| Crystal | Space group | Functional | μ0M [T] | Degree of spin polarisation at the Fermi energy [%] |
|---|---|---|---|---|
| RbCuCrTe2S | P21/m | r²SCAN+rVV10 | 0.21 | 39 |